Computed values

At the r2SCAN with hybrid band edges level, a film of In0.8Y0.2O1.5 on GaN (remark: a learned potential made the glass) shows a ΔEv (barrier for holes) of 1.35 eV.
According to r2SCAN+rVV10, Rb3NdHo2Te6 in C2/m (remark: 4f levels left out) has a hull distance of 3 meV atom⁻¹ and a volumetric mass density of 5.57 g/cm^3.
At the r²SCAN level, Sn3Hf5 in #193 shows a stiffness matrix element C11 of 206 GPa, a stiffness matrix element C12 of 120 GPa, a stiffness matrix element C13 of 50.7 GPa, a stiffness matrix element C33 of 241 GPa and a stiffness matrix element C44 of 48.2 GPa.
According to r2SCAN+rVV10 with HSE06 band edges, a F dopant on a Te site in Zn2HgTe3 in #9 (4a (0.14, 0.09, 0.39)) has a (−/+) CTL above the VBM of 0.67 eV and a (−/+) CTL below the CBM of 0.77 eV.